Zr3Ni (space group Cmcm, #63)
functional: DFT (r2SCAN)
volume of the conventional unit cell: 318.6 Å³
number of atoms in the cell: 16